DFT results

trigonal ZrTiCSb (No. 164) | DFT-r2SCAN | stiffness matrix element C11 174 GPa | stiffness matrix element C12 126 GPa | stiffness matrix element C13 113 GPa | stiffness matrix element C33 227 GPa | stiffness matrix element C44 102 GPa | stiffness matrix element C14 -7.9 GPa
tetragonal Y2SiSe (No. 141) | DFT-r2SCAN | ρ × λ (worst axis) 78.9 ×10⁻¹⁶ Ω m²
monoclinic Ca2W3O8 (No. 8), at 300 K | r²SCAN+U | κL along a 7.3 W/m·K | phonon thermal conductivity along b 11 W/m·K | lattice thermal conductivity along [001] 13 W/m·K
rhombohedral Na3Y3HfSe8 (No. 166) | r²SCAN+rVV10 | average volume per atom 26.1 Å³/atom
triclinic TlYSn2Cl8 (No. 2) | r²SCAN+rVV10 | ⟨V_Bader⟩(Tl) 32.5 Å^3 | ⟨V_Bader⟩(Y) 14.2 Å^3 | ⟨V_Bader⟩(Sn) 25.4 Å^3 | ⟨V_Bader⟩(Cl) 31.8 Å^3
MgZnSe2 (R3m) | DFT-r2SCAN | powder SHG coefficient 9.38 pm/V | maximum SHG coefficient d for parallel pump and harmonic polarizations 13.8 pm/V | Miller δ 0.121 pm/V
triclinic MgAl2Te3Se (No. 1) | r²SCAN+rVV10 | bulk modulus of elasticity 33.2 GPa
K6Mg3As4S12 (I-43d) | DFT-HSE06 | calculated VBM–CBM gap 3.81 eV
CdHgZn2Te4 (Cm), -1% uniaxial strain along [100] | Stillinger-Weber (force field) (remark: without LO-TO splitting) | highest-frequency Γ mode without LO–TO splitting 268 cm⁻¹
orthorhombic SrPtO3 (No. 63), CB electrons | r²SCAN with spin–orbit coupling (remark: The undoped crystal's own electrons and holes change the coefficient by 10 μV/K or more up to 10¹⁸ per cm³ at 900 K, and the second set's often at heavier doping and lower temperature too. Those values hang on the gap, and on giving electrons and holes the same relaxation time. r2SCAN usually makes a gap too narrow. HSE06 gives these bands a gap of 2.86 eV) | Seebeck coefficient S at T = 900 K and doping concentration 1e+18 cm⁻³ -782 uV/K | Seebeck coefficient S at T = 900 K and doping concentration 1e+19 cm⁻³ -631 uV/K | Seebeck coefficient S at T = 900 K and doping concentration 1e+20 cm⁻³ -434 uV/K | Seebeck coefficient S at T = 900 K and doping concentration 1e+21 cm⁻³ -239 uV/K
Cs2KCeCl6 (Fm-3m) | DFT-HSE06 | calculated VBM–CBM gap 4.74 eV
tetragonal ZnCrAsO6 (No. 102) | r²SCAN+U | effective density of states at the valence band edge at 300 K 2.4e+19 cm⁻³ | VB1–VB2 splitting in the spin channel of the VBM 0.41 eV | energy offset to the valence-band maximum of the other spin channel 0.31 eV
monoclinic Sm(SO4)(OH) (No. 14) | DFT-r2SCAN | stiffness matrix element C46 18.1 GPa
tetragonal Sc4HfAg3 (No. 123), (0 0 1) surface, Ag-terminated, with Sc, Ag and Sc beneath | DFT-r2SCAN | electron work function 4.00 eV
SrHfO3/AgNbO3 on KNbO3(001) | a dielectric-dependent hybrid with spin–orbit coupling (remark: this method failed a lab check: barrier for electrons) | ΔEc (AgNbO3 relative to SrHfO3) -2.900 eV
orthorhombic NiAg3Al6 (No. 58) | DFT-r2SCAN | reflectivity (450 nm) 66 % | reflectivity (550 nm) 65 % | reflectivity (633 nm) 65 % | reflectivity (650 nm) 65 %